We ran r2SCAN+rVV10 on a-(GeO$_{2}$)$_{0.844}$(Ga$_{2}$O$_{3}$)$_{0.104}$(Ta$_{2}$O$_{5}$)$_{0.052}$ (remark: a learned potential made the glass; this method failed its lab check; its conductivities tend to be low) and found that its κ$_{AF}$ at 300 K is 0.559 W/m·K and its thermal diffusivity (300 K) is 0.286 mm²/s.
We ran r2SCAN meta-GGA on RbH$_{3}$S$_{2}$O$_{8}$ [P2$_{1}$/c] and found that its calculated smallest valence-to-conduction band separation at the same k-point is 6.60 eV.
When AgAl3 [Pmmm] is calculated with HSE06 hybrid DFT, the calculated VBM–CBM gap is 0.00 eV.
When Ce$_{2}$PoO$_{2}$ [I4/mmm] is calculated with r2SCAN shifted to the HSE06 gap, the static index of refraction (electronic only) is 2.47, the high-frequency dielectric constant is 6.09, the n(589 nm) is 2.65, the optical anisotropy Δn in the long-wavelength limit is 0.120, the birefringence at 589 nm is 0.118 and the photon energy at which the direct absorption coefficient reaches 1 μm⁻¹ is 2.48 eV.
We ran r2SCAN+rVV10 on HfRbCsCl$_{6}$ [P$\bar{3}$1c] and found that its energy above the convex hull is 93 meV per atom, its energy of cohesion is 4.09 eV atom⁻¹, its volumetric mass density is 3.19 g cm⁻³ and its spin-orbit-corrected formation energy per atom is -2.293 eV atom⁻¹.
We ran r2SCAN with HSE06 band edges on P on Si's site in Ag2HgSiS4 [I-42m] (in the growth that favours it most) and found that its formation energy in the +1 charge state with the Fermi level at the valence band maximum is -0.46 eV, its formation energy in the 0 charge state with the Fermi level at the valence band maximum is 1.05 eV and its formation energy in the -1 charge state with the Fermi level at the valence band maximum is 3.10 eV.
We ran N12-SX on Mg$_{3}$BaSe$_{4}$ [Pm$\bar{3}$m] and found that its calculated VBM–CBM gap is 1.52 eV.
We ran r2SCAN+rVV10 on Y$_{3}$SbTe$_{6}$ [C2/m] and found that its ε(0) is 42.0.
We ran r2SCAN+rVV10 on TiTc(100) [Pm$\bar{3}$m] grown on ZnAl$_{2}$Te$_{4}$(100) [I$\bar{4}$] (remark: this method failed a lab check: work of separation) and found that its separation work is 2.51 J m⁻².
When Ga$_{2}$InYI$_{6}$ [R3] is calculated with r2SCAN+rVV10, the Ga 4p PDOS per atom integrated over occupied states is 1.1, the I 5p PDOS per atom integrated over occupied states is 5.2 and the occupied I 5p band center relative to the valence band maximum is -2.56 eV.
When P in an interstitial position ($\mathrm{P_{i}}$) in α-Si$_{3}$N$_{4}$ is calculated with HSE06 hybrid DFT (remark: further charges may be stable), the (-/0) acceptor level above the valence band is 3.39 eV, the (-/0) acceptor level below the conduction band is 2.75 eV, the (3-/-) transition level above the valence band is 4.87 eV and the (3-/-) transition level below the conduction band is 1.26 eV.
We ran r2SCAN meta-GGA on Sn$_{2}$AlKF$_{8}$ [P$\bar{1}$] and found that its energy above the convex hull is 18 meV per atom, its energy of cohesion is 4.51 eV atom⁻¹, its volumetric mass density is 3.84 g cm⁻³ and its spin-orbit-corrected formation energy per atom is -3.006 eV atom⁻¹.